| crystal | space group | case | method | remark | result | lab value |
|---|---|---|---|---|---|---|
| Ga(IO3)3 | P63 | interstitial H, in equilibrium with the phases into which the crystal would decompose | r2SCAN with HSE06 band edges | - | defect formation energy at the valence band maximum (q = +1) -1.67 eV; defect formation energy at the valence band maximum (q = 0) 1.70 eV; defect formation energy at the valence band maximum (q = -1) 4.83 eV | - |
| Mg$_{2}$FeTaO$_{6}$ | R3, #146 | - | r2SCAN+U | - | root-mean-square displacement of oxygen along the c axis at 298 K 0.074 Å; r.m.s. amplitude of thermal vibration of O transverse to the c-axis at T = 298 K 0.069 Å | - |
| tetragonal YSi$_{2}$(001)/cubic NbRuSb(100) | - | - | r2SCAN+rVV10 with HSE06 band edges | this method failed a lab check: a barrier's change between two metals on one substrate | n-SBH 0.19 eV; p-SBH 0.80 eV | - |
| Nb3N2 | R-3c | - | DFT (r2SCAN) | - | resistivity at 300 K with current parallel to a 49 μΩ·cm; electrical resistivity along the c axis at 300 K 43 μΩ·cm | - |
| TlNiSbS$_{3}$ | P2$_{1}$/m, #11 | - | hybrid DFT (HSE06) | - | calculated E$_{g}$ 0.8 eV | - |
| Hf$_{4}$InAl | P$\bar{6}$m2, #187 | - | DFT-LDA | - | heat of formation -0.2 eV atom⁻¹ | - |
| NaInTe | Cmcm, #63 | - | r2SCAN+rVV10 | - | electron effective mass 0.14 m_0 | - |
| Na$_{2}$CN$_{2}$ | C2/m, #12 | - | DFT (r2SCAN) | - | heat of formation -0.6 eV atom⁻¹ | - |
| Fe$_{2}$AuAl$_{3}$(101) slab | P4/mmm, #123 | Fe termination above Fe | DFT (r2SCAN) | - | workfunction 4.4 eV | - |
| V4RuIr5 | P4/mmm | 99Ru Mössbauer spectrum | DFT (r2SCAN) | - | isomer shift (IS) at the Ru site relative to Ru metal -0.14 mm/s; Ru quadrupole interaction eQV_zz -0.12 mm/s; electric field gradient V$_{zz}$ at Ru -1.49 ×10²¹ V/m²; quadrupole asymmetry parameter for ruthenium 0.00 | - |
| CoPd$_{3}$Al$_{6}$ | P3m1, #156 | - | DFT (r2SCAN) | - | bulk resistivity times mean free path along the axis where the product is largest 22.8 ×10⁻¹⁶ Ω m² | - |
| AuTiS$_{2}$ | R$\bar{3}$m, #166 | - | DFT (r2SCAN) | - | λ at the reflectance dip 440 nm; reflectivity at the dip 26 % | - |
| cubic SrN$_{2}$O$_{6}$(110)/SiC(110) (F$\bar{4}$3m) interface | - | - | r2SCAN+rVV10 with HSE06 band edges | - | valence band step from SiC to SrN$_{2}$O$_{6}$ -3.70 eV; conduction band step from SiC to SrN$_{2}$O$_{6}$ -0.14 eV | - |
| CsB$_{7}$O$_{10}$(OH)$_{2}$ | C2/c, #15 | - | DFT (r2SCAN) | - | heat of formation -2.4 eV atom⁻¹ | - |
| Na$_{6}$ZnO$_{4}$ | P6$_{3}$mc, #186 | - | DFT (r2SCAN) | - | nearest-neighbour Zn–O distance 1.97 Å; nearest-neighbour Na–O distance 2.31 Å | - |
| Cd$_{2}$SeS | P3m1, #156 | missing cadmium atom (v$_{\mathrm{Cd}}$), site 1b at 1/3 2/3 0.48 | hybrid DFT (HSE06) | further charges may be stable | trap level E$_{t}$ − E$_{v}$ (0/2+) 0.52 eV; trap depth E$_{c}$ − E$_{t}$ (0/2+) 1.22 eV; trap level E$_{t}$ − E$_{v}$ (2−/0) 0.85 eV; trap depth E$_{c}$ − E$_{t}$ (2−/0) 0.88 eV | - |
| Cr2CoNi9 | P4/mmm | - | DFT (r2SCAN) | - | ε$_{2}$ at 3 eV excluding the intraband (Drude) term 16; ε$_{2}$ at 5 eV excluding the intraband (Drude) term 5.8 | - |
| InAl$_{5}$N$_{4}$As$_{2}$ | R3, #146 | - | DFT (r2SCAN) | - | lattice constant a 6.016 Å; c-axis length 18.11 Å; density 3.997 g/cm^3; avg. NN distance r$_{NN}$ 1.981 Å | - |
| SnF$_{4}$ | I4/mmm, #139 | - | r2SCAN+rVV10 | - | heat of formation -2.7 eV atom⁻¹ | formation enthalpy = -1188 kJ/mol (298.15 K) |
| Ge$_{3}$O$_{4}$ | P4$_{2}$/mbc, #135 | - | DFT (r2SCAN) | - | frequency of the highest polar LO mode 680 1/cm | - |
| W$_{3}$MoTe$_{2}$Se$_{6}$ | P3m1, #156 | - | r2SCAN+rVV10 | - | E above hull 45 meV atom⁻¹; cohesive energy (E$_{coh}$) 4.86 eV atom⁻¹; density 8.73 g/cm^3; formation energy with SOC -0.472 eV atom⁻¹ | - |
| filled skutterudite CeFe4P12 | Im-3 | - | r2SCAN with HSE06 band edges | only lower bounds | p-type pinning energy E$_{pin}$(p) − E$_{VBM}$ -0.11 eV; n-type doping limit below the CBM 0.09 eV | - |
| chalcopyrite AgInTe$_{2}$ | - | +1.5% uniaxial strain along [110] | r2SCAN+rVV10 | - | total energy per atom referenced to zero strain 0.885 meV atom⁻¹; uniaxial stress (tension positive) 0.566 GPa | - |
| Ag2SeO4 | Fddd | holes | HSE06 with spin–orbit coupling | - | thermopower S with 1e+18 carriers/cm³ at 900 K 847 μV K⁻¹; thermopower S with 1e+19 carriers/cm³ at 900 K 648 μV K⁻¹; thermopower S with 1e+20 carriers/cm³ at 900 K 450 μV K⁻¹; thermopower S with 1e+21 carriers/cm³ at 900 K 251 μV K⁻¹ | - |